First-principles data

Calculations on LaGeS3 (P2_1/c) with r²SCAN yield an elastic constant (C44) of 30.2 GPa, an elastic constant (C55) of 25.6 GPa, an elastic constant (C66) of 27.9 GPa, an elastic constant (C15) of -0.4 GPa, an elastic constant (C25) of -0.8 GPa and an elastic constant (C35) of 4.3 GPa.

With r²SCAN, we obtain for NdRh2P2 (P4/nmm) an elastic constant (C11) of 251 GPa, an elastic constant (C12) of 118 GPa, an elastic constant (C13) of 129 GPa, an elastic constant (C33) of 267 GPa, an elastic constant (C44) of 85.7 GPa and an elastic constant (C66) of 67.7 GPa.

Calculations on Ni3IrSb8 (P2/m) with r²SCAN yield an elastic constant (C44) of 41.8 GPa, an elastic constant (C55) of 77.6 GPa, an elastic constant (C66) of 66.7 GPa, an elastic constant (C15) of -0.4 GPa, an elastic constant (C25) of 0.8 GPa and an elastic constant (C35) of -0.3 GPa.

With r²SCAN, we obtain for Ag4ZnGa5 (C2/m) an elastic constant (C46) of 0.7 GPa.

With r²SCAN, we obtain for CaFeIrSi2 (I-4m2) an elastic constant (C11) of 215 GPa, an elastic constant (C12) of 67.5 GPa, an elastic constant (C13) of 92.5 GPa, an elastic constant (C33) of 172 GPa, an elastic constant (C44) of 80.8 GPa and an elastic constant (C66) of 79.9 GPa.

Calculations on K2Ti4O9 (C2/m) with r²SCAN yield an elastic constant (C44) of 59.9 GPa, an elastic constant (C55) of 42.8 GPa, an elastic constant (C66) of 25.1 GPa, an elastic constant (C15) of 4.2 GPa, an elastic constant (C25) of 3.5 GPa and an elastic constant (C35) of -32.5 GPa.

With r²SCAN+rVV10, we obtain for BeSe (P-3m1) an elastic constant (C11) of 143 GPa, an elastic constant (C12) of 37.7 GPa, an elastic constant (C13) of 4.7 GPa, an elastic constant (C33) of 34.5 GPa, an elastic constant (C44) of 5.7 GPa and an elastic constant (C14) of 0.7 GPa.

With r²SCAN+rVV10, we obtain for Ag2Bi2Al2S3Cl8 (P-62c) an elastic constant (C11) of 44.8 GPa, an elastic constant (C12) of 30.3 GPa, an elastic constant (C13) of 9.5 GPa, an elastic constant (C33) of 39.1 GPa and an elastic constant (C44) of 7.1 GPa.

Calculations on Co2MnO6 (P-1) with r²SCAN+U+rVV10 yield an elastic constant (C45) of 2.9 GPa, an elastic constant (C46) of -2.9 GPa and an elastic constant (C56) of -53.7 GPa.

With r²SCAN+rVV10, we obtain for MnGaSe3 (Cmc2_1) an elastic constant (C11) of 98.0 GPa, an elastic constant (C12) of 20.1 GPa, an elastic constant (C13) of 30.5 GPa, an elastic constant (C22) of 38.0 GPa, an elastic constant (C23) of 14.4 GPa and an elastic constant (C33) of 116 GPa.

Calculations on Sr2AgWO6 (C2/m) with r²SCAN yield an elastic constant (C44) of 51.0 GPa, an elastic constant (C55) of 25.2 GPa, an elastic constant (C66) of 20.1 GPa, an elastic constant (C15) of -14.1 GPa, an elastic constant (C25) of -11.0 GPa and an elastic constant (C35) of -32.3 GPa.

Calculations on Ca2NiRhO6 (C2/m) with r²SCAN+U yield an elastic constant (C44) of 45.4 GPa, an elastic constant (C55) of 70.2 GPa, an elastic constant (C66) of 22.9 GPa, an elastic constant (C15) of -7.0 GPa, an elastic constant (C25) of -11.5 GPa and an elastic constant (C35) of -21.9 GPa.

Calculations on La4GeTe3 (Cmmm) with r²SCAN+rVV10 yield an elastic constant (C44) of 18.8 GPa, an elastic constant (C55) of 65.8 GPa and an elastic constant (C66) of 18.3 GPa.

Calculations on Sc2Zn3Al3 (Pmmm) with r²SCAN yield an elastic constant (C11) of 161 GPa, an elastic constant (C12) of 57.6 GPa, an elastic constant (C13) of 51.8 GPa, an elastic constant (C22) of 152 GPa, an elastic constant (C23) of 55.6 GPa and an elastic constant (C33) of 158 GPa.

With r²SCAN, we obtain for V2Co3Ga (Cmmm) an elastic constant (C11) of 363 GPa, an elastic constant (C12) of 89.1 GPa, an elastic constant (C13) of 133 GPa, an elastic constant (C22) of 354 GPa, an elastic constant (C23) of 150 GPa and an elastic constant (C33) of 296 GPa.

With r²SCAN+rVV10, we obtain for C16H15 (P-1) an elastic constant (C24) of -1.4 GPa, an elastic constant (C25) of 0.1 GPa, an elastic constant (C26) of 1.5 GPa, an elastic constant (C34) of 2.0 GPa, an elastic constant (C35) of 0.3 GPa and an elastic constant (C36) of 2.1 GPa.

Calculations on La4CoCu2 (C2/m) with r²SCAN yield an elastic constant (C11) of 60.1 GPa, an elastic constant (C12) of 35.9 GPa, an elastic constant (C13) of 30.0 GPa, an elastic constant (C22) of 59.3 GPa, an elastic constant (C23) of 43.0 GPa and an elastic constant (C33) of 48.2 GPa.

Calculations on SrWO4 (P21/c) with r²SCAN yield an elastic constant (C46) of -6.5 GPa.

With r²SCAN, we obtain for YSc4Hf (Amm2) an elastic constant (C11) of 104 GPa, an elastic constant (C12) of 27.6 GPa, an elastic constant (C13) of 37.0 GPa, an elastic constant (C22) of 112 GPa, an elastic constant (C23) of 41.2 GPa and an elastic constant (C33) of 97.4 GPa.

Calculations on Mn3O4F2 (C2/m) with r²SCAN+U yield an elastic constant (C46) of -4.3 GPa.

With r²SCAN, we obtain for Cu2ZnSnS4 (P-42c) an elastic constant (C11) of 102 GPa, an elastic constant (C12) of 64.0 GPa, an elastic constant (C13) of 64.5 GPa, an elastic constant (C33) of 104 GPa, an elastic constant (C44) of 45.3 GPa and an elastic constant (C66) of 44.5 GPa.

With r²SCAN, we obtain for LaAgTa2O7 (I-4m2) an elastic constant (C11) of 291 GPa, an elastic constant (C12) of 33.9 GPa, an elastic constant (C13) of 76.1 GPa, an elastic constant (C33) of 122 GPa, an elastic constant (C44) of 7.9 GPa and an elastic constant (C66) of 65.8 GPa.

Calculations on Sc2BiS (R-3m) with r²SCAN yield an elastic constant (C11) of 133 GPa, an elastic constant (C12) of 39.7 GPa, an elastic constant (C13) of 60.7 GPa, an elastic constant (C33) of 139 GPa, an elastic constant (C44) of 63.5 GPa and an elastic constant (C14) of 15.8 GPa.

With r²SCAN, we obtain for Sr12Zn6Al (Im-3) an elastic constant (C11) of 29.6 GPa, an elastic constant (C12) of 13.6 GPa and an elastic constant (C44) of 10.9 GPa.

With r²SCAN, we obtain for Hf2NiSb (P21/m) an elastic constant (C44) of 95.0 GPa, an elastic constant (C55) of 58.0 GPa, an elastic constant (C66) of 80.4 GPa, an elastic constant (C15) of -21.1 GPa, an elastic constant (C25) of 5.1 GPa and an elastic constant (C35) of -13.6 GPa.

With r²SCAN, we obtain for BaCa2WN4 (Pmn2_1) an elastic constant (C11) of 131 GPa, an elastic constant (C12) of 87.7 GPa, an elastic constant (C13) of 83.0 GPa, an elastic constant (C22) of 98.7 GPa, an elastic constant (C23) of 53.4 GPa and an elastic constant (C33) of 110 GPa.

With r²SCAN+U, we obtain for CuCo(SO4)2 (P2_1/c) an elastic constant (C46) of -1.2 GPa.

Calculations on Fe8RhS8 (Fmmm) with r²SCAN yield an elastic constant (C11) of 127 GPa, an elastic constant (C12) of 69.3 GPa, an elastic constant (C13) of 50.4 GPa, an elastic constant (C22) of 106 GPa, an elastic constant (C23) of 52.4 GPa and an elastic constant (C33) of 144 GPa.

Calculations on TiPtCu2 (P2_1/m) with r²SCAN yield an elastic constant (C46) of -6.1 GPa.

Calculations on Zr2VNi4As4 (Pm) with r²SCAN yield an elastic constant (C44) of 85.3 GPa, an elastic constant (C55) of 64.7 GPa, an elastic constant (C66) of 68.8 GPa, an elastic constant (C15) of -8.2 GPa, an elastic constant (C25) of 5.2 GPa and an elastic constant (C35) of -8.0 GPa.

Calculations on BaSi7P10 (P1) with r²SCAN yield an elastic constant (C24) of -4.3 GPa, an elastic constant (C25) of 6.6 GPa, an elastic constant (C26) of 12.1 GPa, an elastic constant (C34) of 3.6 GPa, an elastic constant (C35) of 11.4 GPa and an elastic constant (C36) of -7.4 GPa.

With r²SCAN, we obtain for Ba3Ga2N4 (C2/c) an elastic constant (C44) of 46.6 GPa, an elastic constant (C55) of 36.6 GPa, an elastic constant (C66) of 43.1 GPa, an elastic constant (C15) of -19.0 GPa, an elastic constant (C25) of 9.1 GPa and an elastic constant (C35) of 9.1 GPa.